DFT results

Q: What does HSE06 give for Na$_2$AgUS$_4$ [No. 10]?
A: The calculated E$_g$^dir is 1.28 eV.

Task: estimate the r²SCAN result for Zr$_3$Mn$_8$In [No. 156].
Answer: rigidity modulus 66.0 GPa, E-modulus 154 GPa, lateral contraction ratio ν 0.17, density ρ 6.94 g cm⁻³, K 77.2 GPa and Ranganathan–Ostoja-Starzewski anisotropy index 0.07

Task: estimate the HSE06 result for the Ni$_{\mathrm{Ge}}$ defect in glassy germanium-oxygen (33.3 at.% Ge and 66.7 at.% O) (mean across sites) (remark: this method failed its lab check; a learned potential made the glass; only 3 of 6 sites gave a value).
Answer: effective Hubbard correlation energy U of the defect in the -1 charge state 2.47 eV

Q: What does r2SCAN+U+rVV10 give for BiCrI$_6$ [No. 5]?
A: The magnitude of the Cr spin magnetic moment with spin-orbit coupling is 3.21 μ_B and the net spin moment with SOC is 3.02 μB per formula unit.

Task: estimate the r²SCAN result for V$_4$O$_9$ (001) [No. 12].
Answer: surface energy γ 0.27 J/m^2

Q: What does r²SCAN give for Zr$_3$Sn$_2$ [No. 127]?
A: The N(E$_F$) is 0.79 per eV per atom.

Q: What does r2SCAN+rVV10 with HSE06 band edges give for the Ni$_{\mathrm{Mg}}$ defect in BaCaMgSbP [No. 36] (growth conditions giving the lowest defect formation energy)?
A: The formation energy at the VBM for charge state +3 is 1.97 eV, the formation energy at the VBM for charge state +2 is 1.70 eV, the formation energy at the VBM for charge state +1 is 1.46 eV, the formation energy at the VBM for charge state 0 is 1.52 eV, the formation energy at the VBM for charge state -1 is 2.28 eV and the formation energy at the VBM for charge state -2 is 3.74 eV.

Task: estimate the r²SCAN result for ZnIn2Ga [P4/mmm].
Answer: C$_{abs}$/V of a small sphere in water (400–700 nm) 2.6 μm²/μm³ and C$_{abs}$/V of a small sphere in water (700–1350 nm) 0.72 μm²/μm³